First-principles data

Crystal	Space group	Functional	Result
IrNiZn2	No. 225	r2SCAN meta-GGA	unit cell volume 202.9 Å³; number of formula units Z 4; volume per atom 12.68 Å³
boron subphosphide	No. 166	r2SCAN meta-GGA	unit cell volume (hexagonal axes, 42 atoms) 366.0 Å³
AgBr2Cs	No. 154	r²SCAN+rVV10	unit cell volume (Z = 3) 459.4 Å³
indium(I) chloride	No. 194	DFT (PBE)	unit cell volume (4 atoms) 165.0 Å³
CaNSbY2	No. 123	r2SCAN meta-GGA	unit cell volume 110.0 Å³; number of formula units Z 1
PoY	No. 225	r²SCAN+rVV10	unit cell volume 250.6 Å³; number of atoms in the cell 8; volume per atom 31.32 Å³
CdPd2Y2	No. 127	BEEF-vdW	unit cell volume (Z = 2) 227.7 Å³
CuGa2Rh4Zn	No. 123	r2SCAN meta-GGA	unit cell volume (8 atoms) 105.6 Å³
CaNPt	No. 131	DFT (PBEsol)	unit cell volume (Z = 2) 98.65 Å³
GeO8Zr3	No. 215	r2SCAN meta-GGA	unit cell volume 130.0 Å³; number of atoms in the cell 12
Ta3N5	Cmcm	BLYP	unit cell volume 427.5 Å³; number of formula units Z 4
Cs4La3PuS8	R-3m	r²SCAN+rVV10	unit cell volume (hexagonal axes) 1525 Å³; number of formula units Z 3
BaNi2Pd3	No. 191	HSE06 hybrid DFT	unit cell volume (6 atoms) 106.1 Å³
monoclinic rubidium dihydrogen phosphate	No. 14	r2SCAN meta-GGA	unit cell volume (32 atoms) 426.0 Å³
CuFeNa2O4	No. 10	HSE06 hybrid DFT	unit cell volume 86.88 Å³; number of formula units Z 1
Al2C2Hf	No. 156	DFT (PBEsol)	unit cell volume 131.1 Å³; number of atoms in the cell 10; volume per atom 13.11 Å³